r2SCAN meta-GGA run on lead fluoride sulfate (Pb2(SO4)F2) (C2/c, #15), (001) face, outermost layer Pb, subsurface O finished: perpendicular relaxation of the outermost lead atoms away from the slab's central plane = -0.23 Å
r2SCAN+U run on (010)-oriented CrFeO6Y2 surface (P21/c, #14), outermost layer 2 O, subsurface Y finished: perpendicular relaxation of the outermost oxygen atoms away from the slab's central plane = -0.23 Å
r2SCAN meta-GGA run on lanthanum oxysulfate (La2O2(SO4)) (C2/c, #15), (20-1) face, outermost layer 2 O, subsurface O finished: perpendicular relaxation of the outermost oxygen atoms away from the slab's central plane = -0.01 Å
r2SCAN meta-GGA run on Pt3Si (C2/m), (001) surface, ending in half a plane of Pt over Pt finished: perpendicular relaxation of the outermost platinum atoms away from the slab's central plane = -0.41 Å
r2SCAN meta-GGA run on strontium trisulfide (SrS3) (P-421m, #113), (100) face, outermost layer S, subsurface SrS finished: perpendicular relaxation of the outermost sulfur atoms away from the slab's central plane = 0.04 Å
r2SCAN+rVV10 run on (001)-oriented BrCGd surface (C2/m, #12), outermost layer Br, subsurface Gd finished: perpendicular relaxation of the outermost bromine atoms away from the slab's central plane = 0.01 Å
r2SCAN meta-GGA run on (001)-oriented Ge2LaPd surface (Cmcm, #63), outermost layer Ge2LaPd, subsurface Ge2LaPd finished: perpendicular relaxation of the outermost lanthanum atoms away from the slab's central plane = -0.14 Å, perpendicular relaxation of the outermost palladium atoms away from the slab's central plane = -0.04 Å
r2SCAN meta-GGA run on BVO (BiVO4) (Pbcn, #60), (010) face, outermost layer 2 O, subsurface Bi finished: perpendicular relaxation of the outermost oxygen atoms away from the slab's central plane = -0.02 Å
r2SCAN meta-GGA run on holmium hexaboride (HoB6) (Pm-3m, #221), (111) face, outermost layer 3 B, subsurface Ho finished: perpendicular relaxation of the outermost boron atoms away from the slab's central plane = -0.11 Å
r2SCAN meta-GGA run on (100)-oriented CrLa2N4 surface (Pnma, #62), outermost layer La, subsurface 2 N, N, Cr and LaN finished: perpendicular relaxation of the outermost lanthanum atoms away from the slab's central plane = -0.06 Å
r2SCAN meta-GGA run on (100)-oriented CaPtSr surface (Pnma, #62), outermost layer Sr, subsurface Ca finished: perpendicular relaxation of the outermost strontium atoms away from the slab's central plane = -0.15 Å
r2SCAN+rVV10 run on (0001)-oriented Cl9Cs3Nb2 surface (P63/mmc, #194), outermost layer Cs, subsurface 3 Cl finished: perpendicular relaxation of the outermost cesium atoms away from the slab's central plane = -0.09 Å